DFT results

formula	symmetry	method	remark	result
YHf3N4	P-3m1	DFT-r2SCAN	-	conventional cell volume 97.84 Å³; number of atoms in the cell 8; volume per atom 12.23 Å³
InGa2Al2Sb5	R3m	DFT-PBEsol	-	cell volume V (hexagonal axes) 901.5 Å³; number of formula units Z 3; volume per atom 30.05 Å³
Ca4InRh	C2/c, no. 15	DFT-r2SCAN	-	cell volume V (24 atoms) 712.6 Å³
Mg5Se3S2	Cmc21	r2SCAN+rVV10	-	unit-cell volume 982.4 Å³; number of formula units Z 4
ceria (CeO2)	-	DFT (LDA)	-	volume of the unit cell 154.2 Å³; number of formula units Z 4; volume per atom 12.85 Å³
GaIn2As3	P3m1	DFT-r2SCAN	-	volume of the conventional unit cell 318.3 Å³; number of atoms in the cell 12
Ge2NiRu	P4/mmm, no. 123	DFT (LDA)	-	cell volume V (Z = 1) 51.30 Å³
Ir3W2Zr3	P6_3/mcm, no. 193	DFT-PBE	-	unit-cell volume 289.8 Å³; number of formula units Z 2
AlB2-type B2W	-	DFT-PBEsol	-	unit cell volume (3 atoms) 26.09 Å³
HfInO6Ru	P4_2nm, no. 102	DFT-r2SCAN	-	unit cell volume (18 atoms) 217.1 Å³
hexagonal diamond Si	-	DFT-PBEsol	-	volume of the conventional unit cell 80.23 Å³; number of atoms in the cell 4; volume per atom 20.06 Å³
Ga3Hg3I3Se2Te	P31m, no. 157	HSE06+D3	-	conventional cell volume (12 atoms) 378.4 Å³
As4In5P	Cm, no. 8	GFN1-xTB (tight binding)	-	volume of the conventional unit cell 555.2 Å³; number of formula units Z 2
K2LiYb3S6	C2/m	DFT-r2SCAN	-	unit cell volume 574.1 Å³; number of atoms in the cell 24
Bi6Br2LaSr7	Cm, no. 8	r2SCAN+rVV10	-	conventional cell volume 1185 Å³; number of atoms in the cell 32
In2SeSn	I-42d, no. 122	PET-OMAD-S (machine-learned potential)	-	unit cell volume 518.9 Å³; number of formula units Z 4; volume per atom 32.43 Å³
Ni3SiZn3	R-3m, no. 166	r2SCAN+rVV10	-	unit cell volume (hexagonal axes, 21 atoms) 261.4 Å³; volume per atom 12.45 Å³
In4N4SZn	R3m, no. 160	PET-OMat-S (machine-learned potential)	-	unit cell volume (hexagonal axes, 30 atoms) 504.7 Å³; volume per atom 16.82 Å³
Os2Si3	P-4c2, no. 116	DFT-r2SCAN	-	volume of the unit cell 280.4 Å³; number of atoms in the cell 20
Hf2ZrCo4Si4	Immm	DFT-r2SCAN	-	volume of the conventional unit cell 304.0 Å³; number of formula units Z 2; volume per atom 13.82 Å³
chalcopyrite ZnGeAs2	I-42d	DFT-r2SCAN	-	unit cell volume (Z = 4) 360.9 Å³
AcGe2LiPd2	P-3m1, no. 164	DFT-r2SCAN	-	conventional cell volume (6 atoms) 117.8 Å³
AgBr6Cs2Sb double perovskite	Fm-3m, no. 225	PET-OMAD-S (machine-learned potential)	-	unit cell volume 1361 Å³; number of atoms in the cell 40; volume per atom 34.02 Å³
Bi5La6Sb	C2/m, no. 12	PET-OMAD-S (machine-learned potential)	doubtful: it relaxed to a cell whose proportions differ from the given one's by over 8%	conventional cell volume (Z = 2) 853.0 Å³